r²SCAN run on CoRu5Ga6 (space group Immm) finished: energy of cohesion = 4.74 eV/atom, ρ = 10.24 g/cm^3
r²SCAN+rVV10 run on AgI4 (space group P1) finished: energy of cohesion = 1.89 eV/atom, ρ = 5.29 g/cm^3, formation energy with SOC = -0.084 eV/atom
r²SCAN+rVV10 run on Cs3As2S4 (space group C2/c) finished: energy of cohesion = 3.22 eV/atom, ρ = 3.67 g/cm^3
r²SCAN run on CaLa6Y5 (space group C2/m) finished: energy of cohesion = 3.82 eV/atom, ρ = 5.03 g/cm^3